First-principles data

Calculations on H in an interstitial position in potassium triniobate [Cmcm] (defect formation energy minimized over growth conditions) with r2SCAN with HSE06 band edges (remark: further charges may be stable) yield a formation energy with Fermi level at valence band top (charge +1) of -2.71 eV and a formation energy with Fermi level at valence band top (charge -1) of 5.82 eV.